Simulation summary

formula  space group  theory  result
La-Ru-Pb compound LaRu3Pb2  P6/mmm, No. 191  SevenNet-l3i5 (machine-learned potential)  conventional cell volume (Z = 1) 129.1 Å³
Zr-In-Ga compound Zr4InGa  C2/m, No. 12  r²SCAN  unit-cell volume 257.3 Å³; number of formula units Z 2; volume per atom 21.44 Å³